Simulation summary

Within r²SCAN+rVV10, Ba3InS4Cl (I4/mcm) (at 300 K) is found to have a frequency below which phonons contribute 50% of κ_L of 31 cm⁻¹ and a frequency below which phonons contribute 90% of κ_L of 142 cm⁻¹.

The (331) surface plane of L21 Co₂TiGa was studied in r²SCAN, where its surface energy σ equals 2.55 J/m².

Sr₂Pt₆GeSi (C2/m, No. 12) was studied in r²SCAN, where its lightness in the CIE L*a*b* color space equals 78, its a* equals 1, its b* (CIELAB color) equals 1 and its CIELAB chroma C* equals 2.

MnSnS₂ (Pnma, No. 62) was studied in r²SCAN+rVV10, where its density ρ equals 4.28 g cm⁻³, its energy above the convex hull of competing phases equals 32 meV per atom and its cohesive energy (E_coh) equals 4.05 eV/atom.

Cs₂Pd₃S₄ (Fmmm, No. 69) (T = 300 K) was studied in r²SCAN+rVV10, where its median speed of heat-carrying phonons along the lowest-κ direction equals 0.93 km s⁻¹ and its median relaxation time τ of the heat carriers in the most thermally resistive direction equals 19 ps.

W4Ni2C (Fd-3m) was studied in r²SCAN, where its N(E_F) including spin-orbit coupling equals 0.53 per eV per atom and its binding energy per atom relative to free atoms (SOC included) equals 6.80 eV/atom.

Within r²SCAN+SOC, holes in MgGa2O4 (P4122) is found to have a thermoelectric power (TEP) at 300 K with doping of 1e+18 per cubic centimetre of 690 μV K⁻¹, a thermoelectric power (TEP) at 300 K with doping of 1e+19 per cubic centimetre of 492 μV K⁻¹, a thermoelectric power (TEP) at 300 K with doping of 1e+20 per cubic centimetre of 299 μV K⁻¹ and a thermoelectric power (TEP) at 300 K with doping of 1e+21 per cubic centimetre of 141 μV K⁻¹.

Cu₂MgMn₄(PO₄)₆ (P1, No. 1) was studied in r²SCAN+U, where its normalized volume derivative of the magnetic moment, (V/M)(dM/dV) equals 0.12 and its bulk modulus equals 83.5 GPa.

Within r²SCAN, cubic caesium lead fluoride (remark: has imaginary modes) is found to have a wavenumber of the most imaginary phonon mode of -68 cm⁻¹, a maximum phonon frequency of 431 cm⁻¹ and a highest LO phonon frequency at Γ of 350 cm⁻¹.

Ba2AgGa (R3m) was studied in r²SCAN+rVV10, where its C11 equals 41.4 GPa, its C12 equals 13.7 GPa, its C13 equals 8.2 GPa, its C33 equals 12.3 GPa, its C44 equals 2.4 GPa and its C14 equals 1.3 GPa.

Within r²SCAN+rVV10, C₇H₆N₄NiS₂ (P2₁/c, No. 14) is found to have a C11 of 66.2 GPa, a C12 of 12.9 GPa, a C13 of 3.6 GPa, a C22 of 49.4 GPa, a C23 of 7.5 GPa and a C33 of 22.7 GPa.

Within r²SCAN+SOC, CaGaTaO₅ (C2/c, No. 15) is found to have a spin splitting of the valence band of 0.00 meV, a valence-band spin-splitting strength α_v of 0.00 eV Å, a conduction-band spin splitting of 0.00 meV and a SOC-induced spin-splitting parameter α (conduction band) of 0.00 eV Å.

Mg₂AgAl (P6₃/mmc, No. 194) was studied in GGA-PBEsol, where its wavenumber of the lowest-lying optical phonon at the Brillouin zone centre (negative if imaginary) equals 50.74 cm⁻¹.

scheelite-type potassium tetraoxotechnetate(VII) (I4₁/a, No. 88) was studied in HSE, where its formation enthalpy equals -1.67 eV/atom. Experimentally, KTcO4 (I41/a) has a formation enthalpy of -1035.1 kJ/mol, or -1.788 eV/atom (298 K).

MgGe(BO3)2 (R-3) was studied in r²SCAN, where its density-of-states mass of conduction electrons equals 1.4 m0, its effective conduction band density of states (300 K) equals 4.1e+19 cm^-3, its ΔE to next CB equals 2.30 eV, its m_h equals 2.3 m0, its valence band DOS mass equals 5.4 m0 and its hole effective density of states (Nv) at 300 K equals 3.2e+20 cm^-3.

Within r²SCAN shifted to the HSE06 gap, K₂Zn(SO₄)₂·6H₂O (P2₁/c, No. 14) is found to have a static index of refraction (electronic only) of 1.50, a high-frequency dielectric constant of 2.26, a refractive index at a wavelength of 589 nm of 1.51, a birefringence Δn at long wavelengths of 0.011, a birefringence value (Δn) at λ = 589 nm of 0.012 and an Abbe value of 85. In the lab, K2Zn(SO4)2·6H2O (P21/c) shows a refractive index of 1.4969 (at 589 nm, greatest principal value, 298 K) and a size of the birefringence of 0.0194 (monoclinic Tutton's salt, single crystal, at 589 nm).

Within r²SCAN+rVV10, Rb₂K₃InBr₆ (C2/m, No. 12) is found to have a density-of-states mass of conduction electrons of 1.2 m0, an effective conduction band density of states (300 K) of 3.3e+19 cm^-3, a ΔE to next CB of 0.35 eV, a m_h of 4.8 m0, a valence band DOS mass of 6.9 m0 and a hole effective density of states (Nv) at 300 K of 4.5e+20 cm^-3.

Within r²SCAN, blödite (Na₂Mg(SO₄)₂·4H₂O) (remark: without LO-TO splitting) is found to have a highest phonon wavenumber at q = 0 (without LO–TO splitting) of 3537 cm⁻¹.

Within r²SCAN, SrLa₈Co₄ (I4/m, No. 87) is found to have a bulk modulus of 29 GPa.

Sc₂Ti₂BiSb (I4mm, No. 107) was studied in r²SCAN, where its DOS at the Fermi level equals 0.64 per eV per atom.

TiCr₃Mn₂B₄ (Amm2, No. 38) was studied in r²SCAN, where its maximum local magnetic moment equals 2.49 Bohr magnetons, its volume magnetization μ_0M equals 0.00 T, its absolute spin polarisation at the Fermi level equals 0.00 % and its energy change from FM to the most stable non-FM ordering equals -11 meV per magnetic atom.

Within r²SCAN, interstitial H in Zr2CoCuSn2 (P3m1) is found to have a H–host binding energy for a single guest atom of -0.24 eV, a volume change on inserting one H atom of 0.4 Å³ and a net spin moment change of the simulation cell after inserting one hydrogen atom of 0.95 Bohr magnetons.

Bismuth on the copper site in delafossite YCuO₂ (R3̄m, No. 166) (sublattice concentration 1/13) was studied in HSE, where its unit-cell parameter a equals 3.518 Å, its cell parameter along the c axis equals 17.35 Å, its average of the 2 shortest interatomic distances from the doping site equals 2.257 Å and its ΔV/V (per-atom volumes) equals 1.122 %.

Within r²SCAN+U+rVV10, TiSbO₂ (C2/c, No. 15) is found to have a magnetic moment of 0.00 μ_B/atom.

Ni₃Se (Cmcm, No. 63) (at the lattice parameters of Pd₃Se) was studied in PBEsol+DMFT, where its largest long-lived d-shell local moment in the paramagnetic state equals 0.732 Bohr magnetons, its instantaneous d-shell moment (maximum over sites) equals 1.038 Bohr magnetons and its mass enhancement m*/m equals 4.644.

the rhombohedral Al₂O₃(011̄2)/GeF₂(101) interface was studied in r²SCAN+rVV10, where its interfacial work of separation equals 1.49 J/m², its shortest film–substrate distance equals 1.76 Å and its potential step due to the interface dipole equals 0.52 eV.

Within r²SCAN, Sc₈FeSn₂ (Immm, No. 71) is found to have a Bader partial charge averaged over Sc sites of 1.09 e, a Bader partial charge averaged over Fe sites of -3.47 e and a Bader partial charge averaged over Sn sites of -2.61 e.

chalcopyrite copper iron disulfide was studied in r²SCAN, where its rms vibrational amplitude of copper along a single axis at T = 298 K equals 0.122 Å, its rms vibrational amplitude of iron along a single axis at T = 298 K equals 0.099 Å and its rms vibrational amplitude of sulfur along a single axis at T = 298 K equals 0.100 Å.

LiTlNpBr₅ (C2/c, No. 15) was studied in r²SCAN+rVV10 shifted to the HSE06 gap, where its refractive index along the c axis at 589 nm equals 1.83, its refractive index along the b axis at 589 nm equals 1.89 and its refractive index at 589 nm normal to the bc plane equals 1.89.

Within r²SCAN+rVV10, the (001) surface plane of Pb₂PdBr₆ (P2₁/c, No. 14) (outermost layer Br, subsurface Br and Pb) is found to have an azimuthally averaged tensile surface stress of 0.4 N/m.

Within r²SCAN+rVV10, Pt₅Au₄ (P3̄m1, No. 164) is found to have a density ρ of 20.26 g cm⁻³, an energy above the convex hull of competing phases of 20 meV per atom, a cohesive energy (E_coh) of 5.01 eV/atom and an electronic DOS g(E_F) of 0.93 per eV per atom.

Within r²SCAN+SOC, Cs2MnF5 (P4/mmm) is found to have a MCA constant of 0.61 MJ/m³ and an E_MCA of 0.67 meV per magnetic atom.